First-principles data

Compound & Symmetry & Method & Result \\
\hline
Ga$_4$In$_2$Te$_5$Se & Cm, #8 & r2SCAN+D3(BJ) & unit cell volume 750.6 Å³; number of atoms in the cell 24; volume per atom 31.28 Å³ \\
LiSbO$_2$ & C2/c, #15 & DFT-r2SCAN & unit cell volume (16 atoms) 256.3 Å³ \\
CuCdScS3 & Cm & SevenNet-l3i5 (machine-learned potential) & unit cell volume (12 atoms) 275.9 Å³ \\
CdAg$_2$GeSTe$_3$ & Cm, #8 & DFT-r2SCAN & unit cell volume (16 atoms) 473.5 Å³; volume per atom 29.59 Å³ \\
LiPdCrF$_6$ (lithium palladium chromium fluoride) & P$\bar{3}$1c, #163 & r2SCAN+U & unit cell volume 205.2 Å³; number of atoms in the cell 18 \\
C$_{11}$H$_{10}$N$_2$O$_6$ & P$\bar{1}$, #2 & r2SCAN+rVV10 & unit cell volume (58 atoms) 527.2 Å³ \\
GeAs$_2$S$_2$Te$_2$ & Cm, #8 & DFT-r2SCAN & unit cell volume (28 atoms) 785.0 Å³ \\
La$_4$CuMn$_3$O$_{12}$ (lanthanum copper manganese oxide) & P$\bar{1}$, #2 & r2SCAN+U & unit cell volume 240.0 Å³; number of formula units Z 1 \\